We ran the bands' velocities (r²SCAN, with PBEsol's spin-orbit correction) on NiAuGe₂ (P3̄m1, no. 164) and found that its plasma energy in r2SCAN is 6.13 eV.